Calculated properties

- MgTi5Co6 [Immm]: DFT-r2SCAN ω_p 2.88 eV, RMS Fermi velocity 3.51 ×10⁵ m/s, ρλ 22.9 ×10⁻¹⁶ Ω m², minimum plasma frequency 2.46 eV, max. plasma freq. 3.11 eV, figure of merit ρλ along the optimal transport axis 19.7 ×10⁻¹⁶ Ω m²
- Ca2MnAu4Ga3 [P-4m2]: DFT-r2SCAN ω_p 3.59 eV, RMS Fermi velocity 5.06 ×10⁵ m/s, ρλ 21.0 ×10⁻¹⁶ Ω m², minimum plasma frequency 2.36 eV, max. plasma freq. 4.07 eV, figure of merit ρλ along the optimal transport axis 16.8 ×10⁻¹⁶ Ω m²
- Zr2MnIr3Si4 [P-4m2]: DFT-r2SCAN ω_p 3.05 eV, RMS Fermi velocity 3.94 ×10⁵ m/s, ρλ 22.2 ×10⁻¹⁶ Ω m², minimum plasma frequency 2.31 eV, max. plasma freq. 3.36 eV, figure of merit ρλ along the optimal transport axis 18.9 ×10⁻¹⁶ Ω m²
- CaMg4Au2 [P42/mnm]: DFT-r2SCAN ω_p 5.00 eV, RMS Fermi velocity 7.76 ×10⁵ m/s, ρλ 15.9 ×10⁻¹⁶ Ω m², minimum plasma frequency 4.50 eV, max. plasma freq. 5.87 eV, figure of merit ρλ along the optimal transport axis 12.0 ×10⁻¹⁶ Ω m²
- Ag3O2(SeO4) [Cmc21]: DFT-r2SCAN ω_p 1.13 eV, RMS Fermi velocity 2.19 ×10⁵ m/s, ρλ 91.0 ×10⁻¹⁶ Ω m², minimum plasma frequency 0.54 eV, max. plasma freq. 1.79 eV, figure of merit ρλ along the optimal transport axis 38.4 ×10⁻¹⁶ Ω m²
- NbWMo2 [P4/mmm]: DFT-r2SCAN ω_p 7.35 eV, RMS Fermi velocity 8.74 ×10⁵ m/s, ρλ 8.48 ×10⁻¹⁶ Ω m², minimum plasma frequency 7.34 eV, max. plasma freq. 7.36 eV, figure of merit ρλ along the optimal transport axis 8.44 ×10⁻¹⁶ Ω m²
- Nb2S [C2/m]: DFT-r2SCAN ω_p 2.63 eV, RMS Fermi velocity 2.92 ×10⁵ m/s, ρλ 22.5 ×10⁻¹⁶ Ω m², minimum plasma frequency 2.44 eV, max. plasma freq. 2.78 eV, figure of merit ρλ along the optimal transport axis 20.6 ×10⁻¹⁶ Ω m²
- Ca8Sb5Te [I-4]: r2SCAN+rVV10 ω_p 1.64 eV, RMS Fermi velocity 2.61 ×10⁵ m/s, ρλ 52.4 ×10⁻¹⁶ Ω m², minimum plasma frequency 1.64 eV, max. plasma freq. 1.65 eV, figure of merit ρλ along the optimal transport axis 51.9 ×10⁻¹⁶ Ω m²
- Sc2Zn6Ge3 [P-62m]: DFT-r2SCAN ω_p 2.21 eV, RMS Fermi velocity 4.15 ×10⁵ m/s, ρλ 43.6 ×10⁻¹⁶ Ω m², minimum plasma frequency 2.04 eV, max. plasma freq. 2.50 eV, figure of merit ρλ along the optimal transport axis 34.4 ×10⁻¹⁶ Ω m²
- Ba2AgZrS5 [Cmc21]: r2SCAN+rVV10 ω_p 1.42 eV, RMS Fermi velocity 2.50 ×10⁵ m/s, ρλ 63.3 ×10⁻¹⁶ Ω m², minimum plasma frequency 0.32 eV, max. plasma freq. 2.08 eV, figure of merit ρλ along the optimal transport axis 31.1 ×10⁻¹⁶ Ω m²
- Ti5NbIn2 [I4/mmm]: DFT-r2SCAN ω_p 2.57 eV, RMS Fermi velocity 2.43 ×10⁵ m/s, ρλ 20.8 ×10⁻¹⁶ Ω m², minimum plasma frequency 1.33 eV, max. plasma freq. 3.00 eV, figure of merit ρλ along the optimal transport axis 15.4 ×10⁻¹⁶ Ω m²
- Sr2MnPt3Ge4 [P-4m2]: DFT-r2SCAN ω_p 4.26 eV, RMS Fermi velocity 5.93 ×10⁵ m/s, ρλ 16.5 ×10⁻¹⁶ Ω m², minimum plasma frequency 2.13 eV, max. plasma freq. 5.00 eV, figure of merit ρλ along the optimal transport axis 12.1 ×10⁻¹⁶ Ω m²
- HfZr4O [C2/c]: DFT-r2SCAN ω_p 2.13 eV, RMS Fermi velocity 2.63 ×10⁵ m/s, ρλ 30.7 ×10⁻¹⁶ Ω m², minimum plasma frequency 1.81 eV, max. plasma freq. 2.59 eV, figure of merit ρλ along the optimal transport axis 21.4 ×10⁻¹⁶ Ω m²
- Mg8Ag2Sn [C2/m]: DFT-r2SCAN ω_p 5.21 eV, RMS Fermi velocity 8.30 ×10⁵ m/s, ρλ 16.1 ×10⁻¹⁶ Ω m², minimum plasma frequency 4.83 eV, max. plasma freq. 5.87 eV, figure of merit ρλ along the optimal transport axis 12.8 ×10⁻¹⁶ Ω m²
- BaAu4Al4 [I4/m]: DFT-r2SCAN ω_p 2.90 eV, RMS Fermi velocity 6.20 ×10⁵ m/s, ρλ 39.3 ×10⁻¹⁶ Ω m², minimum plasma frequency 2.65 eV, max. plasma freq. 3.34 eV, figure of merit ρλ along the optimal transport axis 32.0 ×10⁻¹⁶ Ω m²
- YRhAg2 [P4/mmm]: DFT-r2SCAN ω_p 2.91 eV, RMS Fermi velocity 5.06 ×10⁵ m/s, ρλ 36.5 ×10⁻¹⁶ Ω m², minimum plasma frequency 2.86 eV, max. plasma freq. 3.00 eV, figure of merit ρλ along the optimal transport axis 35.7 ×10⁻¹⁶ Ω m²